Simulation summary

C26H42Si2 (P-1) was studied in r2SCAN+rVV10, where its average QTAIM charge of Si equals 2.89 e and its average QTAIM charge of H equals 0.00 e. Within r2SCAN, Cr₅Rh₆Sb (C2/m, monoclinic) is found to have an average QTAIM charge of Cr of 0.85 e, an average QTAIM charge of Rh of -0.76 e and an average QTAIM charge of Sb of 0.32 e. Within r2SCAN+U+rVV10, BrFeO₂Sb (P2₁, monoclinic) is found to have an average QTAIM charge of Fe of 1.42 e, an average QTAIM charge of Sb of 1.92 e, an average QTAIM charge of O of -1.33 e and an average QTAIM charge of Br of -0.68 e. Within r2SCAN, CoIn₂Y₆ (Imm2, orthorhombic) is found to have an average QTAIM charge of Y of 1.21 e, an average QTAIM charge of Co of -2.94 e and an average QTAIM charge of In of -2.17 e. Within r2SCAN, In₆O₁₂W (R3̄, rhombohedral) is found to have an average QTAIM charge of In of 2.00 e, an average QTAIM charge of W of 3.18 e and an average QTAIM charge of O of -1.26 e. ordered Mo₃Ge₀.₅Si₀.₅ (Pm3̄, cubic) was studied in r2SCAN, where its average QTAIM charge of Mo equals 0.21 e, its average QTAIM charge of Ge equals -0.65 e and its average QTAIM charge of Si equals -0.61 e. BiC₂GeZr₄ (P6̄m2, hexagonal) was studied in r2SCAN, where its average QTAIM charge of Zr equals 1.64 e, its average QTAIM charge of Ge equals -1.20 e, its average QTAIM charge of C equals -2.21 e and its average QTAIM charge of Bi equals -0.92 e. AgAsK₂ (Cmcm, orthorhombic) was studied in r2SCAN+rVV10, where its average QTAIM charge of K equals 0.74 e, its average QTAIM charge of Ag equals -0.26 e and its average QTAIM charge of As equals -1.23 e. Within r2SCAN+rVV10, SbSnSr (Cmcm, orthorhombic) is found to have an average QTAIM charge of Sr of 1.37 e, an average QTAIM charge of Sn of -0.08 e and an average QTAIM charge of Sb of -1.29 e. Within r2SCAN, CaNi3B2 (P6/mmm) is found to have an average QTAIM charge of Ca of 1.33 e, an average QTAIM charge of Ni of -0.18 e and an average QTAIM charge of B of -0.40 e. Within r2SCAN, HfRhRuTi (P4mm, tetragonal) is found to have an average QTAIM charge of Hf of 1.57 e, an average QTAIM charge of Ti of 1.46 e, an average QTAIM charge of Ru of -1.51 e and an average QTAIM charge of Rh of -1.51 e. Within r2SCAN, NiSi₃Zr₃ (C2/m, monoclinic) is found to have an average QTAIM charge of Zr of 1.41 e, an average QTAIM charge of Ni of -0.87 e and an average QTAIM charge of Si of -1.12 e. Ni3Cu (Pmmm) was studied in r2SCAN, where its average QTAIM charge of Ni equals -0.01 e and its average QTAIM charge of Cu equals 0.02 e. Within r2SCAN, Cu₂Mg₈Rh (C2/m, monoclinic) is found to have an average QTAIM charge of Mg of 1.41 e, an average QTAIM charge of Rh of -4.83 e and an average QTAIM charge of Cu of -3.22 e. Ca₃InPt₈ (R3m, rhombohedral) was studied in r2SCAN, where its average QTAIM charge of Ca equals 1.42 e, its average QTAIM charge of Pt equals -0.62 e and its average QTAIM charge of In equals 0.71 e. C₇H₁₈N₂ (Cmc2₁, orthorhombic) was studied in r2SCAN+rVV10, where its average QTAIM charge of C equals 0.13 e, its average QTAIM charge of H equals 0.08 e and its average QTAIM charge of N equals -1.16 e. Within r2SCAN+rVV10, C₄H₁₀INO (P2₁/c, monoclinic) is found to have an average QTAIM charge of C of 0.38 e, an average QTAIM charge of H of 0.14 e, an average QTAIM charge of O of -1.12 e, an average QTAIM charge of N of -1.11 e and an average QTAIM charge of I of -0.72 e. Within r2SCAN, Ni2RhSi2 (C2/m) is found to have an average QTAIM charge of Ni of -0.33 e, an average QTAIM charge of Rh of -0.62 e and an average QTAIM charge of Si of 0.64 e. AlHf₂Ni₆ (P3̄m1, trigonal) was studied in r2SCAN, where its average QTAIM charge of Hf equals 1.68 e, its average QTAIM charge of Ni equals -0.87 e and its average QTAIM charge of Al equals 1.83 e. Fe3Pa(BO3)4 (P1) was studied in r2SCAN+U, where its average QTAIM charge of Fe equals 1.70 e, its average QTAIM charge of Pa equals 3.05 e, its average QTAIM charge of B equals 2.42 e and its average QTAIM charge of O equals -1.49 e. Within r2SCAN+rVV10, C13H13BrN2O5 (P21) is found to have an average QTAIM charge of C of 0.30 e, an average QTAIM charge of H of 0.13 e, an average QTAIM charge of O of -0.92 e, an average QTAIM charge of N of -0.43 e and an average QTAIM charge of Br of -0.10 e. Within r2SCAN+U, MgMo₂O₁₀P₂ (P1, triclinic) is found to have an average QTAIM charge of Mg of 1.76 e, an average QTAIM charge of Mo of 2.43 e, an average QTAIM charge of P of 3.88 e and an average QTAIM charge of O of -1.44 e. Within r2SCAN+rVV10, BCl₂Hf₂ (R3̄m, rhombohedral) is found to have an average QTAIM charge of Hf of 1.84 e, an average QTAIM charge of B of -2.22 e and an average QTAIM charge of Cl of -0.73 e. IrNV₂ (R3̄m, rhombohedral) was studied in r2SCAN, where its average QTAIM charge of V equals 1.38 e, its average QTAIM charge of Ir equals -1.03 e and its average QTAIM charge of N equals -1.73 e. Within r2SCAN, LaPt₃Sb (I4mm, tetragonal) is found to have an average QTAIM charge of La of 1.68 e, an average QTAIM charge of Pt of -0.72 e and an average QTAIM charge of Sb of 0.47 e. Ba4InO2 (Ima2) was studied in r2SCAN+rVV10, where its average QTAIM charge of Ba equals 1.24 e, its average QTAIM charge of In equals -2.05 e and its average QTAIM charge of O equals -1.45 e. Within r2SCAN+rVV10, Fr5CuBi2 (R-3m) is found to have an average QTAIM charge of Fr of 0.63 e, an average QTAIM charge of Cu of -0.33 e and an average QTAIM charge of Bi of -1.41 e. Al₂Cs₂Mo₆O₂₄Zr (P1̄, triclinic) was studied in r2SCAN, where its average QTAIM charge of Cs equals 0.93 e, its average QTAIM charge of Al equals 2.62 e, its average QTAIM charge of Zr equals 2.76 e, its average QTAIM charge of Mo equals 2.76 e and its average QTAIM charge of O equals -1.10 e. Within r2SCAN+rVV10, K₂NpPuS₄ (P2/m, monoclinic) is found to have an average QTAIM charge of K of 0.80 e, an average QTAIM charge of Np of 1.89 e, an average QTAIM charge of Pu of 1.80 e and an average QTAIM charge of S of -1.33 e. Within r2SCAN, In₂PdPt (P4/mmm, tetragonal) is found to have an average QTAIM charge of Pd of -0.56 e, an average QTAIM charge of Pt of -0.99 e and an average QTAIM charge of In of 0.78 e. Within r2SCAN, OsPa₂Si₂ (Immm, orthorhombic) is found to have an average QTAIM charge of Pa of 1.29 e, an average QTAIM charge of Os of -1.41 e and an average QTAIM charge of Si of -0.59 e. Within r2SCAN, LaCuAu4Al2 (R-3m) is found to have an average QTAIM charge of La of 1.70 e, an average QTAIM charge of Cu of 0.31 e, an average QTAIM charge of Au of -1.36 e and an average QTAIM charge of Al of 1.72 e.